GeSc2Se2Te2 [R-3m] by DFT-r2SCAN => DOS near E_F (about ±0.2 eV) 0.701 states/eV per atom